compound; space group; theory; result
Ni3Zn3Al; R-3m, No. 166; r²SCAN+rVV10; "unit-cell volume (hexagonal axes) 268.2 Å³; number of atoms in the cell 21; volume per atom 12.77 Å³"
Ni(BrO3)2; P2_1, No. 4; r²SCAN+U; "unit cell volume (Z = 4) 507.2 Å³; volume per atom 14.09 Å³"
fcc Ag; -; PBEsol; "conventional cell volume 66.58 Å³; number of atoms in the cell 4; volume per atom 16.65 Å³"
V4Ta; R-3m, No. 166; r2SCAN; "unit cell volume (hexagonal axes) 213.9 Å³; number of atoms in the cell 15"
Mg2GaBiN4; Pmc2_1, No. 26; PET-OMAD-S+D3(BJ) (machine-learned potential); "cell volume 212.0 Å³; number of atoms in the cell 16"
Cu2BeSiTe4; I-42m; HSE06+D3; unit cell volume (Z = 2) 382.7 Å³
Li4HfS4; I-42m, No. 121; HSE06; "cell volume (18 atoms) 391.8 Å³; volume per atom 21.77 Å³"
SrPd5P3; Cmcm; r2SCAN; "unit cell volume 612.0 Å³; number of formula units Z 4"
SrAu2O2; I4_1/amd, No. 141; LDA+U; cell volume V (20 atoms) 327.4 Å³
Pb2LuTaO6; I4/m, No. 87; HSE06; "unit cell volume 280.8 Å³; number of formula units Z 2"
Ti3Ga5; Pmmm, No. 47; TM; "unit cell volume 121.1 Å³; number of formula units Z 1; volume per atom 15.13 Å³"
AuSCl; P-1, No. 2; LDA; "cell volume 128.2 Å³; number of atoms in the cell 6"
Sc3V5N; P4/mmm, No. 123; r2SCAN; "volume of the unit cell (9 atoms) 139.6 Å³; volume per atom 15.51 Å³"
YAlO3; Pmc21; r²SCAN+D3(BJ)-ATM; "conventional cell volume 108.2 Å³; number of formula units Z 2"
SnBiSe3; R-3, No. 148; r²SCAN+D3(BJ); cell volume (hexagonal axes, Z = 6) 881.6 Å³
FrCs4HBr4; I4/m, No. 87; PBEsol; "unit-cell volume 890.0 Å³; number of formula units Z 2"
Si5CGe4; R3m, No. 160; PBEsol; "conventional cell volume (hexagonal axes) 568.8 Å³; number of atoms in the cell 30"
Sr6SnGeO2; Fm-3m; MS-PBEl; cell volume V (40 atoms) 1098 Å³
Mo4S3; R-3m; rev-vdW-DF2; "cell volume V (hexagonal axes) 331.1 Å³; number of formula units Z 3"
MgY2ZnCd3; Cm, No. 8; PBEsol; "volume of the unit cell 313.8 Å³; number of atoms in the cell 14"
Gd; Cmme, No. 67; r2SCAN; "unit cell volume 136.2 Å³; number of atoms in the cell 4"
MoPt; Pmma; r2SCAN; unit cell volume (Z = 2) 60.51 Å³
V3Al; Cmcm, No. 63; r²SCAN+rVV10; "volume of the conventional unit cell 217.7 Å³; number of formula units Z 4"
Ta2VNb3C6; C2/m, No. 12; PBEsol; unit cell volume (24 atoms) 256.2 Å³